DFT results

crystal; space group; system; theory; WF [eV]
VIr₃; P6₃/mmc; (0001) slab, slab thickness = 8.6 Å; r2SCAN+SOC; 5.46